Calculated properties

compound & space group & method & remark & unit cell volume (Z = 2) [Å³] & volume per atom [Å³] \\
\hline
CrRh$_{2}$ & #71 & r2SCAN+rVV10 & not the ground state; doubtful: a missing or small moment may come from starting with too little spin, or none & 77.29 & 12.88 \\